DFT results

HfTaSe4 (space group P2/m)
functional: r2SCAN+rVV10
energy above the ground-state hull: 52 meV per atom
cohesive energy: 5.50 eV/atom
density of states at the Fermi energy: 0.34 per eV per atom
γ$_{band}$: 4.80 mJ/(mol K²)
ρ: 7.77 g cm⁻³
ΔH$_f$ (incl. SOC): -1.188 eV/atom

Ca2Pd3Sb (space group R-3m)
functional: DFT (r2SCAN)
energy above the ground-state hull: 39 meV per atom
cohesive energy: 3.99 eV/atom
density of states at the Fermi energy: 0.41 per eV per atom
γ$_{band}$: 5.82 mJ/(mol K²)
ρ: 7.13 g cm⁻³
ΔH$_f$ (incl. SOC): -0.820 eV/atom

monoclinic Ga$_5$Ge$_2$ (space group C2/m, #12)
functional: PET-MAD, harmonic, on a structure that the potential relaxed and DFT didn't
edge ratio ν$_{high}$/ν$_{low}$ of the lowest-lying vibrational band gap predicted by an ML potential (1 for a gapless spectrum): 1.07
vibrational zero-point energy calculated with a machine learning force field: 29.1 meV per atom
vibrational entropy at 298 K by a learned potential: 253.4 J/(mol K)

Rb10SrSn12 (space group I-43m)
functional: DFT (r2SCAN)
constant-volume heat capacity (Cv, 50 K): 380 J/(mol K)
constant-volume heat capacity (Cv, 100 K): 508 J/(mol K)
constant-volume heat capacity (Cv, 200 K): 557 J/(mol K)
constant-volume heat capacity (Cv, 298 K): 566 J/(mol K)
constant-volume heat capacity (Cv, 600 K): 573 J/(mol K)
constant-volume heat capacity (Cv, 1000 K): 573 J/(mol K)

cubic Hf$_2$MoPd (space group Fm$\bar{3}$m, #225)
functional: DFT (r2SCAN)
lowest zone-center optical phonon frequency (negative if imaginary): 148.3 cm^-1
mean coefficient of linear thermal expansion at room temperature: 7.609 ppm/K
Grüneisen parameter at room temperature: 1.741
isobaric heat capacity at room temperature: 98.12 J/(mol K)
S_298.15: 146.32 J/(mol K)

tetragonal Hf$_2$PdZn (space group P4/mmm, #123)
functional: DFT (r2SCAN)
energy above the ground-state hull: 72 meV per atom
cohesive energy: 4.98 eV/atom
density of states at the Fermi energy: 0.77 per eV per atom
γ$_{band}$: 7.28 mJ/(mol K²)
ρ: 12.28 g cm⁻³
ΔH$_f$ (incl. SOC): -0.405 eV/atom

monoclinic Ca$_2$Co$_2$CP$_2$ (space group C2/m, #12)
functional: DFT (r2SCAN)
energy above the ground-state hull: 112 meV per atom
cohesive energy: 4.68 eV/atom
density of states at the Fermi energy: 0.38 per eV per atom
γ$_{band}$: 6.23 mJ/(mol K²)
ρ: 4.16 g cm⁻³

AlB2-type NbB2 (space group P6/mmm), +4.5% shear strain between [11-20] and [0001]
functional: PBEsol+DMFT
electronic heat capacity coefficient: 2.538 mJ/(mol K²)
experimental value: unstrained NbB2 (P6/mmm): Sommerfeld coefficient 2.361 mJ/(mol K²)

tetragonal GdNiBi$_2$ (space group P4/nmm, #129)
functional: PBEsol+DMFT
electronic heat capacity coefficient: 6.260 mJ/(mol K²)

orthorhombic Hf$_3$TiMn$_3$Ir (space group Pmmm, #47)
functional: PBEsol+DMFT
electronic heat capacity coefficient: 26.552 mJ/(mol K²)

Rh6ZnGaSn4 (space group P6/mmm)
functional: PBEsol+DMFT
electronic heat capacity coefficient: 22.03 mJ/(mol K²)

MgV4S8 (space group F-43m)
functional: DFT (r2SCAN)
vibrational entropy at 50 K: 16 J/(mol K)
vibrational entropy at 100 K: 72 J/(mol K)
vibrational entropy at 200 K: 205 J/(mol K)
vibrational entropy at 298 K: 311 J/(mol K)
vibrational entropy at 600 K: 523 J/(mol K)
vibrational entropy at 1000 K: 684 J/(mol K)